DFT results

LiSc2TaO6 (R3)
functional: DFT-r2SCAN
CBM effective mass: 4.30 m_0

EuAmV₂O₈ (I4̄m2, No. 119)
functional: DFT-r2SCAN
number of electrons in occupied 5f states per Am atom: 6.1
normalized first moment of the occupied Am 5f projected density of states about E_F: -0.91 eV
number of electrons in occupied 3d states per V atom: 2.9
normalized first moment of the occupied V 3d projected density of states about E_F: -4.63 eV
number of electrons in occupied 2p states per O atom: 4.7
normalized first moment of the occupied O 2p projected density of states about E_F: -3.61 eV

Sc₃RhAl₃Sn₂ (P6̄2m, No. 189), 119Sn nuclear gamma resonance (NGR) spectrum
functional: DFT-r2SCAN
Sn isomer shift δ (vs. CaSnO₃ or SnO₂): 1.71 mm/s
tin quadrupole splitting Δ: 0.83 mm/s
tin electric field gradient (V_zz): -9.96 ×10²¹ V/m²
quadrupole asymmetry parameter for tin: 0.00

RuOs₃(202̄1) slab (P6₃/mmc, No. 194)
functional: DFT-r2SCAN
surface energy: 3.60 J/m²

CaIr2P2 (P3221)
functional: HSE06 + spin-orbit coupling
Seebeck coefficient S (undoped, DOS scattering, 300 K): -110 μV K⁻¹
Seebeck coefficient S (undoped, DOS scattering, 600 K): -120 μV K⁻¹
Seebeck coefficient S (undoped, DOS scattering, 900 K): -109 μV K⁻¹

K2AgSb (Cmcm), Sn on Sb's site
functional: r2SCAN+rVV10 with HSE06 band edges
no. of unpaired electrons for defect charge +1: 2
no. of unpaired electrons for defect charge 0: 1
no. of unpaired electrons for defect charge -1: 0.00

CuBSe₂(101) on top of WO₃(001)
functional: r2SCAN+rVV10
work of separation per unit area: 0.63 J/m²
shortest film–substrate distance: 1.91 Å
interface dipole: -1.44 eV

clinopyroxene CaZnGe2O6 (C2/c), interstitial H
functional: DFT-HSE06
transition level (1+/1-) above E_v: 3.99 eV
transition level (1+/1-) below E_c: 0.51 eV